Simulation summary

Q: What does r2SCAN meta-GGA give for Al₃Zr₂ in Cmmm, #65 (remark: the magnetic order is undecided)?
A: The net moment per formula unit is 0.39 μB.

Task: estimate the r2SCAN meta-GGA result for β-KSiH3 in Pnma.
Answer: net moment per formula unit 0.00 μB

Q: What does GGA-PBEsol give for HfNb₄C₃NH in Cm, #8?
A: The net moment per formula unit is 0.00 μB.

Task: estimate the GGA-PBE result for CoPd in P6̄m2, #187.
Answer: net moment per formula unit 2.25 μB

Q: What does r2SCAN meta-GGA give for Be₉Ir₂W in Pmmn, #59?
A: The net moment per formula unit is 0.00 μB.

Task: estimate the r2SCAN+U+rVV10 result for CrBr3 in R-3.
Answer: net moment per formula unit 3.0 μB

Q: What does r2SCAN meta-GGA give for VRb₃O₄ in Pnma, #62?
A: The net moment per formula unit is 0.00 μB.

Task: estimate the r2SCAN meta-GGA result for CuWSi₂ in P6₃/mmc, #194.
Answer: net moment per formula unit 0.00 μB

Q: What does PBEsol+SOC give for TiYBr₆ in Fm3̄m, #225 (remark: another spin order may be lower)?
A: The net moment per formula unit is 1.00 μB.

Task: estimate the r2SCAN+U result for Mn₄Sb₂O₉ in P3̄c1, #165.
Answer: net moment per formula unit 0.00 μB

Task: estimate the r2SCAN meta-GGA result for GeMnAlO₄ in Pnma, #62.
Answer: net moment per formula unit 0.00 μB

Task: estimate the r2SCAN+rVV10 result for SnMnN₂ in Pna2₁, #33.
Answer: net moment per formula unit 0.00 μB

Task: estimate the r2SCAN+U result for GeVO₅P in P2₁/c, #14.
Answer: net moment per formula unit 0.00 μB

Q: What does r2SCAN+rVV10 give for InY₅Se₄ in I4/m, #87?
A: The net moment per formula unit is 0.00 μB.

Q: What does r2SCAN meta-GGA give for HgSb₂ in I4₁22, #98?
A: The net moment per formula unit is 0.00 μB.

Task: estimate the r2SCAN meta-GGA result for Hf3Mn2GaN in Fd-3m.
Answer: net moment per formula unit 0.00 μB